Computed values

tetragonal copper cadmium germanium selenide | HSE06 hybrid DFT | lattice constant a: 5.792 Å | lattice constant c: 11.15 Å | density: 5.575 g/cm³ | mean distance to the nearest neighbour: 2.435 Å | mean distance from Se to its 4 nearest neighbours: 2.482 Å [expt.: a = 5.747 Å (α, stannite type), density 5.45 g/cm³ (α, stannite type)]